Computed values

formula, space group, functional, result
LaY3S6, No. 11, DFT (r2SCAN), total magnetic moment 0.00 μB/formula unit
Sc3SnC, No. 221, DFT-PBEsol, total magnetic moment per formula unit 0.00 μB